Q: What does r²SCAN give for BaNiAs in P63/mmc?
A: The unit cell volume is 143.6 Å³ and the number of atoms in the cell is 6.

Task: estimate the GGA-PBEsol result for Ti2Ru2CoCuAl2 in I-4.
Answer: cell volume V 421.5 Å³, number of atoms in the cell 32 and volume per atom 13.17 Å³

Q: What does SevenNet-l3i5 (machine-learned potential) give for CdZnH₄ in Cmmm?
A: The unit cell volume is 122.5 Å³, the number of formula units Z is 2 and the volume per atom is 10.21 Å³.

Task: estimate the GGA-PBE result for In3GaN4 in P63mc.
Answer: unit cell volume 237.2 Å³, number of formula units Z 2 and volume per atom 14.83 Å³

Task: estimate the r²SCAN result for LiCrAs in P4/nmm.
Answer: volume of the unit cell 105.8 Å³, number of atoms in the cell 6 and volume per atom 17.63 Å³

Task: estimate the DFT-LDA result for Sn₃PbSe₄ in Pm3̄m.
Answer: unit cell volume 207.3 Å³, number of formula units Z 1 and volume per atom 25.91 Å³

Task: estimate the MACE-MPA-0 (machine-learned potential) result for Mg₈Au₃Sn₂ in Cmmm.
Answer: unit cell volume 597.4 Å³ and number of formula units Z 2

Q: What does MACE-MPA-0 (machine-learned potential) give for NaLu₂NbO₆ in P2₁/c?
A: The unit cell volume is 260.8 Å³ and the number of atoms in the cell is 20.

Task: estimate the PET-OMat-S+D3(BJ) (machine-learned potential) result for γ-silicon nitride in Fd3̄m.
Answer: unit-cell volume 462.9 Å³ and number of formula units Z 8

Q: What does GGA-PBEsol give for CaTiAs₂O₈ in C2/m?
A: The unit cell volume (Z = 2) is 316.0 Å³ and the volume per atom is 13.17 Å³.

Q: What does GGA-PBEsol give for LaCrO3 in R-3c (remark: not the ground state)?
A: The cell volume (hexagonal axes) is 344.9 Å³ and the number of atoms in the cell is 30.

Task: estimate the r²SCAN result for HfNbP in Pnma.
Answer: unit cell volume (12 atoms) 200.8 Å³